{"formula": "TbHfN2", "sg": "R-3m, No. 166", "xc": "r2SCAN", "D_calc [g/cc]": 11.69, "energy above the convex hull of competing phases [meV per atom]": -25, "Fermi-level density of states [per eV per atom]": 0.21}
{"formula": "La5Si3O13", "sg": "P63/m, No. 176", "xc": "HSE06", "maximum magnitude of the atomic-sphere moment μ(La) [μB]": 0.13}
{"formula": "Mg2VN3", "sg": "Cmc21, No. 36", "xc": "r2SCAN", "E_form [eV/atom]": -1.2}
{"formula": "C5H5ClN2", "sg": "P21/c, No. 14", "xc": "HSE06", "theoretical smallest direct gap [eV]": 3.85, "theoretical energy gap including spin-orbit interaction [eV]": 3.82}
{"formula": "Sr11AlSb9", "sg": "Iba2, No. 45", "xc": "r2SCAN+rVV10", "hull distance [meV per atom]": 0.0, "energy of cohesion [eV/atom]": 3.62, "D_calc [g/cc]": 4.88, "ΔE_f with SOC [eV/atom]": -1.221}
{"formula": "bilayer LiTa2S4", "xc": "r2SCAN+rVV10", "remark": "this method failed a lab check: work of separation", "ideal work of separation [J/m^2]": 0.407}
{"formula": "Sr2Al2Si", "sg": "C2/m, No. 12", "xc": "r2SCAN", "C_abs/V of a small sphere in water (400–700 nm) [μm²/μm³]": 17, "C_abs/V of a small sphere in water (700–1350 nm) [μm²/μm³]": 6.8}
{"formula": "Pt5Se6Te4", "sg": "P3m1, No. 156", "xc": "rVV10", "lowest q = 0 optical phonon frequency ν_opt (minus sign if imaginary) [cm-1]": 20.41}
{"formula": "SrCaZnSb2", "sg": "Cmc21, No. 36", "xc": "r2SCAN + spin-orbit coupling", "remark": "The undoped crystal's own electrons and holes change the coefficient by 10 μV/K or more up to 10¹⁹ per cm³ at 600 K and up to 10¹⁹ at 900 K, and the second set's often at heavier doping and lower temperature too. Those values, of which some even have their sign reversed, hang on the gap, and on giving electrons and holes the same relaxation time. r2SCAN usually makes a gap too narrow. HSE06 gives these bands a gap of 0.42 eV", "carrier concentration n = p in the undoped material at room temperature [cm^-3]": 3.2e+16, "carrier concentration n = p in the undoped material at 600 K [cm^-3]": 1.3e+18, "carrier concentration n = p in the undoped material at 900 K [cm^-3]": 6.3e+18}
{"formula": "sarcopside-type Fe3(PO4)2", "xc": "r2SCAN+U", "EFG V_zz (P) [×10²¹ V/m²]": 2.10, "EFG asymmetry parameter η at the P site": 0.20}
{"formula": "Sr3GaP3", "sg": "Pnma, No. 62", "xc": "r2SCAN+rVV10", "density of states effective mass for electrons [m_e]": 0.66, "effective density of states at the conduction band edge at room temperature [cm^-3]": 1.3e+19, "splitting between the lowest and second-lowest conduction bands [eV]": 0.02, "hole effective mass [m_e]": 0.58, "hole DOS effective mass [m_e]": 0.85, "effective density of states in the valence band at room temperature [cm^-3]": 2e+19}
{"formula": "Cs2F", "sg": "P63/mmc, No. 194", "xc": "HSE06", "theoretical E_gap [eV]": 0.0}
{"formula": "HfTe2", "sg": "R-3m", "xc": "r2SCAN+rVV10", "bulk elastic modulus [GPa]": 26}
{"formula": "cubic YMg(110) on a tetragonal Ga2AsP(100) [zincblende (110)] substrate", "xc": "r2SCAN+rVV10", "shortest interfacial contact distance [Å]": 2.72, "dipole potential step across the interface [eV]": -0.771}
{"formula": "CoSn3(PO4)4", "sg": "Pm, No. 6", "xc": "r2SCAN+U", "EFG V_zz (Co) [×10²¹ V/m²]": 8.68, "EFG asymmetry parameter η at the Co site": 0.34, "magnitude of the Co quadrupole coupling constant [MHz]": 88.1, "Co NQR frequency ν_NQR (highest line) [MHz]": 18.7}
{"formula": "ZrMn2Si2", "sg": "I4/mmm", "xc": "r2SCAN", "logarithmic derivative of the magnetic moment with respect to volume": 1.44, "bulk modulus (K) [GPa]": 155}